* Heusler InAu₂Sc: r²SCAN imaginary part of the dielectric constant due to interband transitions at 0.5 eV 15, imaginary part of the dielectric constant due to interband transitions at 0.75 eV 20, imaginary part of the dielectric constant due to interband transitions at 1 eV 37, imaginary part of the dielectric constant due to interband transitions at 1.25 eV 39, imaginary part of the dielectric constant due to interband transitions at 1.5 eV 31, imaginary part of the dielectric constant due to interband transitions at 2 eV 14
* PdIrNi₂ in P4/mmm: r²SCAN imaginary part of the dielectric constant due to interband transitions at 3 eV 11, imaginary part of the dielectric constant due to interband transitions at 5 eV 4.4
* Mg4Pd15Zn in P4/mmm: r²SCAN imaginary part of the dielectric constant due to interband transitions at 0.5 eV 79, imaginary part of the dielectric constant due to interband transitions at 0.75 eV 51, imaginary part of the dielectric constant due to interband transitions at 1 eV 25, imaginary part of the dielectric constant due to interband transitions at 1.25 eV 17, imaginary part of the dielectric constant due to interband transitions at 1.5 eV 17, imaginary part of the dielectric constant due to interband transitions at 2 eV 17
* Cu₂Ta₄N in Fd3̄m: r²SCAN imaginary part of the dielectric constant due to interband transitions at 0.5 eV 42, imaginary part of the dielectric constant due to interband transitions at 0.75 eV 40, imaginary part of the dielectric constant due to interband transitions at 1 eV 37, imaginary part of the dielectric constant due to interband transitions at 1.25 eV 35, imaginary part of the dielectric constant due to interband transitions at 1.5 eV 31, imaginary part of the dielectric constant due to interband transitions at 2 eV 27
* Zn₃Pd₂Sc₃ in P6̄2m: r²SCAN imaginary part of the dielectric constant due to interband transitions at 0.5 eV 115, imaginary part of the dielectric constant due to interband transitions at 0.75 eV 83, imaginary part of the dielectric constant due to interband transitions at 1 eV 44, imaginary part of the dielectric constant due to interband transitions at 1.25 eV 26, imaginary part of the dielectric constant due to interband transitions at 1.5 eV 18, imaginary part of the dielectric constant due to interband transitions at 2 eV 15
* PdGeTe in Pca2₁: r²SCAN imaginary part of the dielectric constant due to interband transitions at 0.5 eV 15, imaginary part of the dielectric constant due to interband transitions at 0.75 eV 26, imaginary part of the dielectric constant due to interband transitions at 1 eV 26, imaginary part of the dielectric constant due to interband transitions at 1.25 eV 32, imaginary part of the dielectric constant due to interband transitions at 1.5 eV 39, imaginary part of the dielectric constant due to interband transitions at 2 eV 32
* ZnAu₅Sc₆ in Cmmm: r²SCAN imaginary part of the dielectric constant due to interband transitions at 0.5 eV 104, imaginary part of the dielectric constant due to interband transitions at 0.75 eV 40, imaginary part of the dielectric constant due to interband transitions at 1 eV 18, imaginary part of the dielectric constant due to interband transitions at 1.25 eV 11, imaginary part of the dielectric constant due to interband transitions at 1.5 eV 9.5, imaginary part of the dielectric constant due to interband transitions at 2 eV 7.8
* Ga₂NiSr in Cmcm: r²SCAN imaginary part of the dielectric constant due to interband transitions at 3 eV 11, imaginary part of the dielectric constant due to interband transitions at 5 eV 6.0
* Ir₂CaSiAs in P4/nmm: r²SCAN imaginary part of the dielectric constant due to interband transitions at 0.5 eV 30, imaginary part of the dielectric constant due to interband transitions at 0.75 eV 29, imaginary part of the dielectric constant due to interband transitions at 1 eV 28, imaginary part of the dielectric constant due to interband transitions at 1.25 eV 22, imaginary part of the dielectric constant due to interband transitions at 1.5 eV 19, imaginary part of the dielectric constant due to interband transitions at 2 eV 20
* RhSc₂As₂ in P6₃/mmc: r²SCAN imaginary part of the dielectric constant due to interband transitions at 3 eV 16, imaginary part of the dielectric constant due to interband transitions at 5 eV 10
* LaPd6In in P4/mmm: r²SCAN imaginary part of the dielectric constant due to interband transitions at 0.5 eV 15, imaginary part of the dielectric constant due to interband transitions at 0.75 eV 28, imaginary part of the dielectric constant due to interband transitions at 1 eV 28, imaginary part of the dielectric constant due to interband transitions at 1.25 eV 39, imaginary part of the dielectric constant due to interband transitions at 1.5 eV 31, imaginary part of the dielectric constant due to interband transitions at 2 eV 26
* Gd2VZnAs2O2 in P-4m2: r²SCAN imaginary part of the dielectric constant due to interband transitions at 3 eV 6.0, imaginary part of the dielectric constant due to interband transitions at 5 eV 8.7
* NiDySi₂ in Cmcm: r²SCAN imaginary part of the dielectric constant due to interband transitions at 0.5 eV 40, imaginary part of the dielectric constant due to interband transitions at 0.75 eV 22, imaginary part of the dielectric constant due to interband transitions at 1 eV 16, imaginary part of the dielectric constant due to interband transitions at 1.25 eV 16, imaginary part of the dielectric constant due to interband transitions at 1.5 eV 17, imaginary part of the dielectric constant due to interband transitions at 2 eV 18
* SrMg2Zn2Si2 in R-3m: r²SCAN imaginary part of the dielectric constant due to interband transitions at 0.5 eV 28, imaginary part of the dielectric constant due to interband transitions at 0.75 eV 25, imaginary part of the dielectric constant due to interband transitions at 1 eV 21, imaginary part of the dielectric constant due to interband transitions at 1.25 eV 14, imaginary part of the dielectric constant due to interband transitions at 1.5 eV 15, imaginary part of the dielectric constant due to interband transitions at 2 eV 15
* Zr2Pt2Zn3 in C2/m: r²SCAN imaginary part of the dielectric constant due to interband transitions at 3 eV 13, imaginary part of the dielectric constant due to interband transitions at 5 eV 10
* ScCu5Zn7 in Imm2: r²SCAN imaginary part of the dielectric constant due to interband transitions at 0.5 eV 199, imaginary part of the dielectric constant due to interband transitions at 0.75 eV 84, imaginary part of the dielectric constant due to interband transitions at 1 eV 51, imaginary part of the dielectric constant due to interband transitions at 1.25 eV 28, imaginary part of the dielectric constant due to interband transitions at 1.5 eV 22, imaginary part of the dielectric constant due to interband transitions at 2 eV 12
* GeAsTe2 in Pmmm: r2SCAN+rVV10 imaginary part of the dielectric constant due to interband transitions at 0.5 eV 108, imaginary part of the dielectric constant due to interband transitions at 0.75 eV 69, imaginary part of the dielectric constant due to interband transitions at 1 eV 101, imaginary part of the dielectric constant due to interband transitions at 1.25 eV 60, imaginary part of the dielectric constant due to interband transitions at 1.5 eV 37, imaginary part of the dielectric constant due to interband transitions at 2 eV 21
* CrPrGe₃ in P6₃/mmc: r²SCAN imaginary part of the dielectric constant due to interband transitions at 0.5 eV 38, imaginary part of the dielectric constant due to interband transitions at 0.75 eV 27, imaginary part of the dielectric constant due to interband transitions at 1 eV 25, imaginary part of the dielectric constant due to interband transitions at 1.25 eV 23, imaginary part of the dielectric constant due to interband transitions at 1.5 eV 27, imaginary part of the dielectric constant due to interband transitions at 2 eV 27
* Ba2Au5Ge2 in P4/mmm: r²SCAN imaginary part of the dielectric constant due to interband transitions at 3 eV 9.7, imaginary part of the dielectric constant due to interband transitions at 5 eV 5.5
* In₂Zr₆N in Fm3̄m: r²SCAN imaginary part of the dielectric constant due to interband transitions at 0.5 eV 67, imaginary part of the dielectric constant due to interband transitions at 0.75 eV 69, imaginary part of the dielectric constant due to interband transitions at 1 eV 30, imaginary part of the dielectric constant due to interband transitions at 1.25 eV 32, imaginary part of the dielectric constant due to interband transitions at 1.5 eV 16, imaginary part of the dielectric constant due to interband transitions at 2 eV 16
* TiNbC2 in P4/mmm: r²SCAN imaginary part of the dielectric constant due to interband transitions at 0.5 eV 16, imaginary part of the dielectric constant due to interband transitions at 0.75 eV 9.6, imaginary part of the dielectric constant due to interband transitions at 1 eV 7.7, imaginary part of the dielectric constant due to interband transitions at 1.25 eV 7.6, imaginary part of the dielectric constant due to interband transitions at 1.5 eV 7.9, imaginary part of the dielectric constant due to interband transitions at 2 eV 8.7
* Bi₂ZnMg₂ in Ibam: r2SCAN+rVV10 imaginary part of the dielectric constant due to interband transitions at 0.5 eV 11, imaginary part of the dielectric constant due to interband transitions at 0.75 eV 11, imaginary part of the dielectric constant due to interband transitions at 1 eV 11, imaginary part of the dielectric constant due to interband transitions at 1.25 eV 12, imaginary part of the dielectric constant due to interband transitions at 1.5 eV 14, imaginary part of the dielectric constant due to interband transitions at 2 eV 24
* Y2ScInN in P4/mmm: r²SCAN imaginary part of the dielectric constant due to interband transitions at 3 eV 13, imaginary part of the dielectric constant due to interband transitions at 5 eV 6.0
* Rh₂FeZr₅ in Pbam: r²SCAN imaginary part of the dielectric constant due to interband transitions at 0.5 eV 90, imaginary part of the dielectric constant due to interband transitions at 0.75 eV 61, imaginary part of the dielectric constant due to interband transitions at 1 eV 39, imaginary part of the dielectric constant due to interband transitions at 1.25 eV 32, imaginary part of the dielectric constant due to interband transitions at 1.5 eV 30, imaginary part of the dielectric constant due to interband transitions at 2 eV 26
* Zn₅Au₄Sr₂ in Fmmm: r²SCAN imaginary part of the dielectric constant due to interband transitions at 3 eV 7.2, imaginary part of the dielectric constant due to interband transitions at 5 eV 4.2
* InPt₂SrSi in P4/nmm: r²SCAN imaginary part of the dielectric constant due to interband transitions at 3 eV 6.2, imaginary part of the dielectric constant due to interband transitions at 5 eV 5.7
* Ba2Ag3AuBi4 in P-4m2: r2SCAN+rVV10 imaginary part of the dielectric constant due to interband transitions at 0.5 eV 34, imaginary part of the dielectric constant due to interband transitions at 0.75 eV 27, imaginary part of the dielectric constant due to interband transitions at 1 eV 16, imaginary part of the dielectric constant due to interband transitions at 1.25 eV 14, imaginary part of the dielectric constant due to interband transitions at 1.5 eV 10, imaginary part of the dielectric constant due to interband transitions at 2 eV 16
* Cr₂CeB₆ in Immm: r²SCAN imaginary part of the dielectric constant due to interband transitions at 3 eV 14, imaginary part of the dielectric constant due to interband transitions at 5 eV 9.9
* Zn₃AuPdRhZr₃ in P6̄: r²SCAN imaginary part of the dielectric constant due to interband transitions at 0.5 eV 113, imaginary part of the dielectric constant due to interband transitions at 0.75 eV 43, imaginary part of the dielectric constant due to interband transitions at 1 eV 30, imaginary part of the dielectric constant due to interband transitions at 1.25 eV 22, imaginary part of the dielectric constant due to interband transitions at 1.5 eV 24, imaginary part of the dielectric constant due to interband transitions at 2 eV 26
* BiZnAu₆Ba₂ in C2/m: r²SCAN imaginary part of the dielectric constant due to interband transitions at 3 eV 7.5, imaginary part of the dielectric constant due to interband transitions at 5 eV 5.2
* Pd6Ag5As in Immm: r²SCAN imaginary part of the dielectric constant due to interband transitions at 3 eV 9.2, imaginary part of the dielectric constant due to interband transitions at 5 eV 5.4
* YAg6Ge2 in P4/mmm: r²SCAN imaginary part of the dielectric constant due to interband transitions at 3 eV 8.5, imaginary part of the dielectric constant due to interband transitions at 5 eV 5.5